Computed values

HSE06 with spin–orbit coupling predicts that BaCuP [P6_3/mmc] has a Seebeck coefficient along a at zero doping and T = 300 K of 36 uV/K, a Seebeck coefficient along a at zero doping and T = 600 K of 42 uV/K, a Seebeck coefficient along a at zero doping and T = 900 K of 40 uV/K, an intrinsic Seebeck coefficient along the c axis at room temperature of -120 uV/K, an intrinsic Seebeck coefficient along the c axis at 600 K of -127 uV/K and an intrinsic Seebeck coefficient along the c axis at 900 K of -132 uV/K.

r2SCAN with spin–orbit coupling gives CaAu2SnS4 [I222] a thermopower S (undoped, T = 900 K) of -110 uV/K.

r2SCAN with spin–orbit coupling gives Ba2SiP2 [P2_1/c] (remark: The undoped crystal's own electrons and holes change the coefficient by 10 μV/K or more up to 10¹⁸ per cm³ at 600 K and up to 10¹⁹ at 900 K, and the second set's often at heavier doping and lower temperature too. Those values, of which some even have their sign reversed, hang on the gap, and on giving electrons and holes the same relaxation time. r2SCAN usually makes a gap too narrow. HSE06 gives these bands a gap of 0.80 eV) a thermopower S (undoped, T = 300 K) of -259 uV/K, a thermopower S (undoped, T = 600 K) of -198 uV/K and a thermopower S (undoped, T = 900 K) of -187 uV/K.

HSE06 with spin–orbit coupling predicts that Li2NbO3 [C2/m] has a thermopower S (undoped, T = 900 K) of -57 uV/K.